First-principles data

Crystal  Space group  System  Method  Result
Au2Ca  Imma  -  DFT-r2SCAN  energy below which phonons contribute half of the electrical resistivity at 77 K 5.3 meV
Ba7Cl2O15Ru4  R-3m  -  DFT-r2SCAN  Ru–O nearest-neighbor distance 1.87 Å; Ba–O nearest-neighbor distance 2.54 Å; Ba–Cl nearest-neighbor distance 3.16 Å
Ba2PSbSn  P21/m  -  r2SCAN+rVV10  computed lowest direct bandgap including spin-orbit interaction 0.58 eV
Ce2CuScS5  Cmc21  -  DFT-r2SCAN  m_e* 1.30 m_e
Sc3Tc16ZnZr4  P3m1  -  DFT-r2SCAN  E_form -0.29 eV atom⁻¹
AlNiS2  I212121  -  DFT-r2SCAN  V/N 17.8 A^3/atom
Fe2Si  P-62m  (11-20) face, terminated by 2 Fe, with Fe beneath  DFT-r2SCAN  vacuum work function 4.53 eV
Cs2O6PbTe2  R-3m  -  DFT-HSE06  computed smallest direct band-gap energy E_g,dir 4.13 eV; computed fundamental gap including spin–orbit effects 3.65 eV; computed lowest direct bandgap including spin-orbit interaction 4.04 eV